DFT results

Compound, Space group, System, Method, Calculated band gap [eV]
TeSe3O12, "P2, #3", applied [001]–[010] shear of +4.5%, hybrid DFT (HSE06), 2.81
Ti2ZrRuN4, "P-6m2, #187", -, HSE12, 0.00
InGa3PAs3, "R3m, #160", +3% [1-100] uniaxial strain, hybrid DFT (HSE06), 0.67
Ca2ZnGe2O7, "P-421m, #113", -, hybrid DFT (HSE06), 4.92
RbTlBiBr6, "P312, #149", -, hybrid DFT (HSE06), 0.72
Ag3InAl2Se6, "I212121, #24", -, hybrid DFT (HSE06), 1.77
C2F4, "P21/c, #14", -, hybrid DFT (HSE06), 6.63
NaCa3RhO6, R-3c, -, hybrid DFT (HSE06), 1.38